Calculated properties

Formula  Space group  System  observed  Method  Directionally averaged lattice thermal conductivity κ_L at 300 K [W/(m K)]  Basal-plane (⊥ c) lattice thermal conductivity at T = 300 K [W/(m K)]  Lattice thermal conductivity κ_L along c at 300 K [W/(m K)]  Directionally averaged lattice thermal conductivity at 300 K without isotope scattering [W/(m K)]
wurtzite zinc(II) oxide  P6_3mc, hexagonal  -  thermal conductivity = 54 W/(m K) (hexagonal, 300 K, mean over crystal axes), thermal conductivity = 60 W/(m K) (wurtzite, in the basal plane), thermal conductivity = 54 W/(m K) (single crystal, along c, 300 K)  PET-MAD-S 1.6 (machine-learned potential)  53.43  48.38  63.53  60.05
AlSiP  P3m1, trigonal  biaxially strained by -3% in the (0001) plane  -  PET-MAD-S 1.6+D3(BJ) (machine-learned potential)  100.5  103.3  94.93  101.9